We ran r²SCAN+U on α-manganese sulfate and found that its volume of the unit cell (24 atoms) is 291.6 Å³.
When SrPd$_{2}$As$_{2}$ [I4/mmm] is calculated with MACE-MPA-0 (machine-learned potential), the volume of the unit cell (10 atoms) is 203.4 Å³.
We ran SevenNet-l3i5+D3(BJ) (machine-learned potential) on Mo$_{5}$S$_{7}$SeTe$_{2}$ [Cm] and found that its volume of the unit cell is 562.9 Å³ and its number of atoms in the cell is 30.
When Al$_{2}$S$_{2}$BrCl [Cm] is calculated with r²SCAN+rVV10, the volume of the unit cell is 298.7 Å³ and the number of formula units Z is 2.